DFT results

Task: estimate the r2SCAN result for YMoGe3 [P63/mmc].
Answer: states at the Fermi level 0.29 per eV per atom

Q: What does r2SCAN give for Sr11Os4O24 [C2/c]?
A: The hole mass (at 17° from c) is 12 m_e, the hole mass (along b) is 22 m_e and the hole mass (at 17° from the normal to the bc plane) is 30 m_e.

Task: estimate the r2SCAN result for CuVO3 [Im-3].
Answer: states at the Fermi level 0.27 per eV per atom

Q: What does r2SCAN give for silicon ditelluride [I-42d] (temperature: 300)?
A: The lattice thermal conductivity in its best direction at 300 K by the Boltzmann equation in r2SCAN is 3.62 W/(m K), the mean lattice thermal conductivity with one isotope of each element at 300 K by the Boltzmann equation in r2SCAN is 3.38 W/(m K), the share of the heat-carrying phonons' scattering that is by four-phonon collisions at 300 K by the Boltzmann equation in r2SCAN is 10.0 %, the free path beyond which half of the heat is carried at 300 K by the Boltzmann equation in r2SCAN is 31.7 nm, the lattice thermal conductivity along a at 300 K by the Boltzmann equation in r2SCAN is 3.09 W/(m K) and the lattice thermal conductivity along b at 300 K by the Boltzmann equation in r2SCAN is 3.09 W/(m K).

Q: What does r2SCAN give for a neutral W vacancy defect (8-fold site) in Ta3W2Mo [Pm] (simulation box of 36 atoms)?
A: The mean outward shift of the defect site's first shell of neighbours is -0.059 Å and the largest shift of a host atom is 0.098 Å.

Task: estimate the MS-PBEl result for Pb5SeTe4 [R3m] (remark: doubtful: it includes the strain energy of another functional's geometry).
Answer: formation energy -0.25 eV per atom

Task: estimate the r2SCAN result for La2Pd2Al [C2/c].
Answer: shear modulus 25 GPa and Young's modulus 69 GPa

Q: What does PBEsol give for MoRu3Si2 [P4/mmm]?
A: The density of states within about 0.2 eV of the Fermi level is 0.401 states/eV per atom, the Drude plasma energy (mean over directions) is 5.617 eV, the Drude plasma energy (in the basal plane) is 6.427 eV, the Drude plasma energy (along c) is 3.468 eV, the resistivity times mean free path, ρλ (mean over directions) is 10.60 10⁻¹⁶ Ω m² and the resistivity times mean free path, ρλ (in the basal plane) is 8.024 10⁻¹⁶ Ω m².